DFT (PBEsol) gives C3 Nb1 Zr2 (#164) a mean linear thermal expansion coefficient at 300 K (full QHA, PBEsol) of 5.9 ×10⁻⁶ K⁻¹ and a fraction of the positive thermal expansion canceled by negative-Grüneisen modes at 300 K (PBEsol) of 0.0 %.
DFT (PBEsol) gives La4 Pd1 Tl12 (#229) a mean linear thermal expansion coefficient at 300 K (full QHA, PBEsol) of 22.0 ×10⁻⁶ K⁻¹, a fraction of the positive thermal expansion canceled by negative-Grüneisen modes at 300 K (PBEsol) of 0.0 % and a mismatch between the PBEsol mean linear thermal expansion coefficient at 300 K and 21 × 10⁻⁶ K⁻¹ of 1.9 ×10⁻⁶ K⁻¹.
DFT (PBEsol) gives C2 Zr3 (#15) a mean linear thermal expansion coefficient at 300 K (full QHA, PBEsol) of 5.1 ×10⁻⁶ K⁻¹ and a fraction of the positive thermal expansion canceled by negative-Grüneisen modes at 300 K (PBEsol) of 0.0 %.
PBEsol, fully quasi-harmonic gives half-Heusler TaRuSb a mean linear thermal expansion coefficient at 300 K (full QHA, PBEsol) of 5.9 ×10⁻⁶ K⁻¹.
PBEsol, fully quasi-harmonic predicts that Ag6ZnGa (Fm-3m) has a mean linear thermal expansion coefficient at 300 K (full QHA, PBEsol) of 24.5 ×10⁻⁶ K⁻¹.
PBEsol, fully quasi-harmonic predicts that cherepanovite (RhAs) has a mean linear thermal expansion coefficient at 300 K (full QHA, PBEsol) of 10.9 ×10⁻⁶ K⁻¹.
DFT (PBEsol) predicts that Cd2 Dy1 In1 (#123) has a mean linear thermal expansion coefficient at 300 K (full QHA, PBEsol) of 20.2 ×10⁻⁶ K⁻¹, a fraction of the positive thermal expansion canceled by negative-Grüneisen modes at 300 K (PBEsol) of 0.0 % and a mismatch between the PBEsol mean linear thermal expansion coefficient at 300 K and 21 × 10⁻⁶ K⁻¹ of 3.1 ×10⁻⁶ K⁻¹.
DFT (PBEsol) predicts that Pd1 Pr1 Zn4 (#187) has a mean linear thermal expansion coefficient at 300 K (full QHA, PBEsol) of 18.5 ×10⁻⁶ K⁻¹, a fraction of the positive thermal expansion canceled by negative-Grüneisen modes at 300 K (PBEsol) of 0.0 % and a mismatch between the PBEsol mean linear thermal expansion coefficient at 300 K and 21 × 10⁻⁶ K⁻¹ of 4.3 ×10⁻⁶ K⁻¹.
DFT (PBEsol) predicts that SrCaTl14 (P4mm) has a mean linear thermal expansion coefficient at 300 K (full QHA, PBEsol) of 42.7 ×10⁻⁶ K⁻¹, a fraction of the positive thermal expansion canceled by negative-Grüneisen modes at 300 K (PBEsol) of 0.0 % and an adiabatic compression heating coefficient at 300 K calculated with PBEsol of 18.7 K/GPa.
DFT (PBEsol) gives Ho2 Sb1 Te1 (#187) a mean linear thermal expansion coefficient at 300 K (full QHA, PBEsol) of 10.2 ×10⁻⁶ K⁻¹.
DFT (PBEsol) predicts that B2 Gd2 N4 Sr1 (#71) has a mean linear thermal expansion coefficient at 300 K (full QHA, PBEsol) of 10.1 ×10⁻⁶ K⁻¹ and a fraction of the positive contribution to thermal expansion canceled by modes with negative Grüneisen parameters at 300 K (PBEsol) of 0.0 %.
PBEsol, fully quasi-harmonic gives B2 Ta3 (#127) a mean linear thermal expansion coefficient at 300 K (full QHA, PBEsol) of 5.1 ×10⁻⁶ K⁻¹.